Q: What does r²SCAN+SOC give for electron transport in BiScSe3 [R3m] (remark: The undoped crystal's own electrons and holes change the coefficient by 10 μV/K or more up to 10¹⁸ per cm³ at 600 K and up to 10¹⁹ at 900 K, and the second set's often at heavier doping and lower temperature too. Those values hang on the gap, and on giving electrons and holes the same relaxation time. r2SCAN usually makes a gap too narrow. HSE06 gives these bands a gap of 0.65 eV)?
A: The highest power factor over relaxation time (300 K) is 2.7 ×10¹⁰ W/(m K² s), the highest power factor over relaxation time (600 K) is 7.9 ×10¹⁰ W/(m K² s) and the highest power factor over relaxation time (900 K) is 13 ×10¹⁰ W/(m K² s).